Calculated properties

1. TiPd5Au4 (space group C2/m): r2SCAN meta-GGA interband part of Im ε(ω) at a photon energy of 3 eV 13, interband part of Im ε(ω) at a photon energy of 5 eV 5.1
2. BaNi2Sn2 (space group C2/m): r2SCAN meta-GGA interband part of Im ε(ω) at a photon energy of 0.5 eV 39, interband part of Im ε(ω) at a photon energy of 0.75 eV 30, interband part of Im ε(ω) at a photon energy of 1 eV 26, interband part of Im ε(ω) at a photon energy of 1.25 eV 29, interband part of Im ε(ω) at a photon energy of 1.5 eV 23, interband part of Im ε(ω) at a photon energy of 2 eV 11
3. YScNi2B2C2 (space group P4mm, No. 99): r2SCAN meta-GGA interband part of Im ε(ω) at a photon energy of 0.5 eV 15, interband part of Im ε(ω) at a photon energy of 0.75 eV 21, interband part of Im ε(ω) at a photon energy of 1 eV 20, interband part of Im ε(ω) at a photon energy of 1.25 eV 23, interband part of Im ε(ω) at a photon energy of 1.5 eV 22, interband part of Im ε(ω) at a photon energy of 2 eV 21
4. BaCo2In9 (space group P6/mmm): r2SCAN meta-GGA interband part of Im ε(ω) at a photon energy of 0.5 eV 8.6, interband part of Im ε(ω) at a photon energy of 0.75 eV 31, interband part of Im ε(ω) at a photon energy of 1 eV 46, interband part of Im ε(ω) at a photon energy of 1.25 eV 60, interband part of Im ε(ω) at a photon energy of 1.5 eV 42, interband part of Im ε(ω) at a photon energy of 2 eV 27
5. La3RhPd2In3 (space group P-62m, No. 189): r2SCAN meta-GGA interband part of Im ε(ω) at a photon energy of 3 eV 11, interband part of Im ε(ω) at a photon energy of 5 eV 7.7
6. AgS (space group Cmcm): r2SCAN meta-GGA interband part of Im ε(ω) at a photon energy of 0.5 eV 18, interband part of Im ε(ω) at a photon energy of 0.75 eV 3.8, interband part of Im ε(ω) at a photon energy of 1 eV 0.97, interband part of Im ε(ω) at a photon energy of 1.25 eV 0.48, interband part of Im ε(ω) at a photon energy of 1.5 eV 0.70, interband part of Im ε(ω) at a photon energy of 2 eV 3.9
7. La2MgPd4Zn3 (space group P-4m2, No. 115): r2SCAN meta-GGA interband part of Im ε(ω) at a photon energy of 0.5 eV 97, interband part of Im ε(ω) at a photon energy of 0.75 eV 68, interband part of Im ε(ω) at a photon energy of 1 eV 39, interband part of Im ε(ω) at a photon energy of 1.25 eV 22, interband part of Im ε(ω) at a photon energy of 1.5 eV 18, interband part of Im ε(ω) at a photon energy of 2 eV 11
8. Y3Al4Ge2 (space group C2/m, No. 12): r2SCAN meta-GGA interband part of Im ε(ω) at a photon energy of 0.5 eV 22, interband part of Im ε(ω) at a photon energy of 0.75 eV 18, interband part of Im ε(ω) at a photon energy of 1 eV 22, interband part of Im ε(ω) at a photon energy of 1.25 eV 28, interband part of Im ε(ω) at a photon energy of 1.5 eV 29, interband part of Im ε(ω) at a photon energy of 2 eV 24
9. NiAu4Zn2 (space group I4/mmm, No. 139): r2SCAN meta-GGA interband part of Im ε(ω) at a photon energy of 3 eV 10, interband part of Im ε(ω) at a photon energy of 5 eV 5.6
10. CuMgSbSe3 (space group P21/m): r2SCAN meta-GGA interband part of Im ε(ω) at a photon energy of 0.5 eV 6.1, interband part of Im ε(ω) at a photon energy of 0.75 eV 6.1, interband part of Im ε(ω) at a photon energy of 1 eV 4.5, interband part of Im ε(ω) at a photon energy of 1.25 eV 2.7, interband part of Im ε(ω) at a photon energy of 1.5 eV 2.4, interband part of Im ε(ω) at a photon energy of 2 eV 4.5
11. Ti3TaAl2 (space group P-3m1, No. 164): r2SCAN meta-GGA interband part of Im ε(ω) at a photon energy of 0.5 eV 46, interband part of Im ε(ω) at a photon energy of 0.75 eV 37, interband part of Im ε(ω) at a photon energy of 1 eV 31, interband part of Im ε(ω) at a photon energy of 1.25 eV 28, interband part of Im ε(ω) at a photon energy of 1.5 eV 24, interband part of Im ε(ω) at a photon energy of 2 eV 24
12. SrAg5Te4 (space group Immm): r2SCAN+rVV10 interband part of Im ε(ω) at a photon energy of 0.5 eV 18, interband part of Im ε(ω) at a photon energy of 0.75 eV 8.2, interband part of Im ε(ω) at a photon energy of 1 eV 5.9, interband part of Im ε(ω) at a photon energy of 1.25 eV 2.9, interband part of Im ε(ω) at a photon energy of 1.5 eV 1.8, interband part of Im ε(ω) at a photon energy of 2 eV 2.8
13. Y5Pd4Au (space group P4/mmm, No. 123): r2SCAN meta-GGA interband part of Im ε(ω) at a photon energy of 3 eV 4.8, interband part of Im ε(ω) at a photon energy of 5 eV 10
14. Sc3FeZn2 (space group P4/mmm, No. 123): r2SCAN meta-GGA interband part of Im ε(ω) at a photon energy of 3 eV 13, interband part of Im ε(ω) at a photon energy of 5 eV 7.8
15. ScPd2Bi (space group Fm-3m, No. 225): r2SCAN meta-GGA interband part of Im ε(ω) at a photon energy of 0.5 eV 32, interband part of Im ε(ω) at a photon energy of 0.75 eV 33, interband part of Im ε(ω) at a photon energy of 1 eV 28, interband part of Im ε(ω) at a photon energy of 1.25 eV 26, interband part of Im ε(ω) at a photon energy of 1.5 eV 37, interband part of Im ε(ω) at a photon energy of 2 eV 15
16. TaReSi (space group Ima2, No. 46): r2SCAN meta-GGA interband part of Im ε(ω) at a photon energy of 0.5 eV 49, interband part of Im ε(ω) at a photon energy of 0.75 eV 41, interband part of Im ε(ω) at a photon energy of 1 eV 28, interband part of Im ε(ω) at a photon energy of 1.25 eV 22, interband part of Im ε(ω) at a photon energy of 1.5 eV 22, interband part of Im ε(ω) at a photon energy of 2 eV 27